Computed values

Sc$_{3}$MgAu$_{2}$ [Pmc2$_{1}$, no. 26] | r²SCAN | CIELAB lightness L*: 73 | colour parameter a*: 3 | b* value: -1 | C* (CIELAB color): 3
Li$_{3}$BiO$_{4}$ (10$\bar{1}$) [P2/c, no. 13] | r²SCAN | specific surface energy: 0.8 J/m²
Gd$_{5}$Fe$_{2}$B$_{6}$ (0001) [R$\bar{3}$m, no. 166], terminated by 2 Gd, with Fe beneath and, on the other side, Gd-terminated, with 2 Gd beneath | r²SCAN | mean surface energy γ: 0.85 J/m² | average isotropic surface stress (positive = tensile): 1.2 N/m
Pr$_{3}$AsS$_{5}$Cl$_{2}$ [Cc, no. 9], calculated at 300 K | r²SCAN | lattice component of thermal conductivity (κ$_{l}$): 1.1 W/m-K | monoisotopic lattice thermal conductivity: 1.1 W/m-K | κ$_{L}$ at 100 nm grain size: 0.82 W/m-K | thermal diffusivity due to phonons: 0.70 mm²/s | volumetric heat capacity at constant volume: 1.56 MJ/(m³ K) | heat-capacity-weighted relative anharmonic linewidth (% of phonon frequency): 2.5
NpOS [P4/nmm, no. 129] | PBEsol+U (remark: doubtful) | N(E) within ~0.4 eV of E$_{F}$: 0.792 states/eV per atom | spin polarisation in the vicinity of the Fermi level: 82.30 %
Tl$_{3}$NdDy$_{2}$Te$_{6}$ [C2/m, no. 12] | r²SCAN+rVV10 | density-of-states mass of conduction electrons: 2.5 m_e | N$_{c}$ at 300 K: 1e+20 cm⁻³ | splitting between the lowest and second-lowest conduction bands: 0.07 eV | m$_{h}$: 0.22 m_e | hole DOS mass m$_{dh}$: 0.22 m_e | effective density of states in the valence band at 300 K: 2.5e+18 cm⁻³
BaCaZnTe$_{3}$ [Cmcm, no. 63] | MS-PBEl | volume: 35 Å^3/atom
Zr$_{2}$Ni$_{3}$RhSi$_{4}$ [P$\bar{4}$m2, no. 115] | r²SCAN | enthalpy of formation: -0.9 eV atom⁻¹
PuNi3-type ThFe$_{3}$ | r²SCAN | B$_{0}$: 108 GPa
Ta$_{7}$Fe$_{3}$B$_{8}$ [P6/mmm, no. 191] | r²SCAN | average Bader volume of Ta: 12.1 Å³ | average Bader volume of Fe: 11.4 Å³ | average Bader volume of B: 9.6 Å³
CsNaTiO$_{3}$ [Cmcm, no. 63] | r²SCAN+rVV10 | G: 29 GPa | E-modulus: 77 GPa
KFe(CO)$_{3}$(CN)$_{3}$ [R$\bar{3}$, no. 148] | r²SCAN+rVV10 shifted to the HSE06 gap | optical absorption edge at 1 μm⁻¹ (direct transitions only): 5.91 eV | calculated blueshift of the absorption onset from the bandgap: 0.00 eV | optical absorption edge at 10 μm⁻¹ (direct transitions only): 6.00 eV | coefficient of direct absorption for 589 nm light: 0.00 per μm | maximum theoretical PV efficiency for a 0.5-micrometer-thick absorber (direct absorption only): 0.0 %
MgHgTe$_{2}$ [I$\bar{4}$2d, no. 122], at 2 GPa | HSE | volume: 33 Å^3/atom
K$_{2}$SrThS$_{4}$ [P2/m, no. 10] | r²SCAN+rVV10 | energy above the convex hull: 10 meV/atom | cohesive energy: 4.91 eV atom⁻¹ | density: 3.84 g cm⁻³ | formation energy per atom including spin-orbit coupling: -2.101 eV atom⁻¹
Zr$_{2}$PdAs$_{2}$ [P6$_{3}$/mmc, no. 194] | r²SCAN | ρλ product along the least favorable axis: 54.9 ×10⁻¹⁶ Ω m²
LaRh2IrB [P4/mmm] | r²SCAN | net magnetic moment μ: 0.1 μB per atom
Sc(SeH)Se [Pmn2$_{1}$, no. 31] | r²SCAN+rVV10 shifted to the HSE06 gap | index of refraction for a-polarized light (589 nm): 2.81 | RI at 589 nm (along b): 2.55 | refractive index along the c axis at 589 nm: 3.11
ScZrFe [C2/m] | r²SCAN | T$_{N}$: 572 K | mean-field estimate of the ordering temperature: 1190 K | Curie–Weiss temperature: 955 K | spin-wave bandwidth: 863 meV | fastest spin-wave speed: 51 km s⁻¹ | minimum spin-wave velocity: 31 km s⁻¹
ZnTiNb2O8 [P-4m2] | HSE | calculated E$_{g}$^dir: 3.58 eV
MgCd$_{4}$Te$_{5}$ [I$\bar{4}$m2, no. 119] | HSE | calculated E$_{g}$^dir: 1.85 eV
AgNiF$_{3}$ [Cmcm, no. 63] | r²SCAN+U | nearest-neighbour bond length d(Ni–F): 1.98 angstrom | nearest-neighbour bond length d(Ag–F): 2.52 angstrom
Co3Rh4Pt [R-3m] | r²SCAN | highest magnetic moment on any atom: 2.23 μ_B | μ_0M_s: 0.99 T | magnitude of the spin polarisation P at the Fermi energy: 48 % | energetic preference for ferromagnetism over the lowest-lying alternative ordering: 46.5 meV per magnetic atom
Mg$_{2}$CdS$_{2}$Te [P3m1, no. 156] | SCAN | N(E) within ~0.2 eV of E$_{F}$: 0.060 states/eV per atom
silicon-I, Na-Al pair (Na$_\text{i}$–Al$_\text{Si}$) | HSE | total magnetisation (charge state 0): 0 μ_B